r2SCAN meta-GGA predicts that ZnY$_8$ in I4/mmm, tetragonal has a unit cell volume (Z = 2) of 557.6 Å³ and a volume per atom of 30.98 Å³.
r2SCAN meta-GGA predicts that CdBe3Te4 in R3m has a unit-cell volume (hexagonal axes, Z = 3) of 612.6 Å³.
EAM (force field) predicts that Pt$_2$Ni$_2$Co in C2, monoclinic has a unit-cell volume of 122.5 Å³ and a number of formula units Z of 2.
r2SCAN meta-GGA gives Ba4Ta2O9 in P63/m a unit-cell volume (30 atoms) of 531.6 Å³.
r2SCAN+D4 predicts that NbLiCl$_6$ in R$\bar{3}$, rhombohedral has a unit cell volume (hexagonal axes, Z = 3) of 561.8 Å³.
r2SCAN meta-GGA predicts that Mo$_2$VSi$_2$C$_5$ in P3m1, trigonal has a cell volume V of 115.2 Å³ and a number of atoms in the cell of 10.
r2SCAN meta-GGA gives MnCrTaSi$_6$ in I4mm, tetragonal a unit cell volume of 227.2 Å³ and a number of formula units Z of 2.
HSE06 hybrid DFT predicts that SnSe$_2$ in P$\bar{3}$m1, trigonal has a volume of the unit cell (3 atoms) of 87.90 Å³.
r2SCAN meta-GGA gives Hf$_3$Si$_3$N$_8$ in Imm2, orthorhombic a cell volume V (Z = 2) of 311.1 Å³ and a volume per atom of 11.11 Å³.
DFT (PBEsol) predicts that Al$_5$Ru$_6$Ti in Cmmm, orthorhombic has a conventional cell volume of 321.3 Å³ and a number of formula units Z of 2.
r2SCAN+rVV10 gives ThCuNaSe$_3$ in Cmcm, orthorhombic a unit-cell volume of 594.7 Å³, a number of formula units Z of 4 and a volume per atom of 24.78 Å³.
GFN1-xTB (tight binding) predicts that AlGa$_3$In$_4$N$_8$ in Pm, monoclinic has a unit cell volume of 237.7 Å³ and a number of formula units Z of 1.